r2SCAN+rVV10 gives TiH₂ (101) on BaAu₂O₄ (100) a minimum interfacial distance of 1.95 Å and an interface dipole potential step ΔV of -0.81 eV.
r2SCAN+rVV10 predicts that Ta₂C (0001) on MgS (100) has a minimum interfacial distance of 2.64 Å and an interface dipole potential step ΔV of 2.68 eV.
r2SCAN+rVV10 gives Ti₅Te₄ (110) on SrAgP (101̄2) a minimum interfacial distance of 2.44 Å and an interface dipole potential step ΔV of 0.44 eV.
r2SCAN+rVV10 gives TiSe₂ (0001) on FeAs₂ (001) a minimum interfacial distance of 2.37 Å and an interface dipole potential step ΔV of 0.885 eV.
r2SCAN+rVV10 predicts that P4/mmm MnGa(001) on Pm-3m KTaO3(110), fit 2 has a minimum interfacial distance of 2.02 Å.
r2SCAN+rVV10 predicts that Fm-3m Ag(100) on C2/m In2Si2O7(110) has a minimum interfacial distance of 2.34 Å and an interface dipole potential step ΔV of -0.744 eV.
r2SCAN+rVV10 gives ThSe (100) on NbFeSb (100) a minimum interfacial distance of 2.57 Å and an interface dipole potential step ΔV of -0.817 eV.
r2SCAN+rVV10 predicts that In₂O₃ (100) on trigonal SiO₂ (011̄1) has a minimum interfacial distance of 1.58 Å.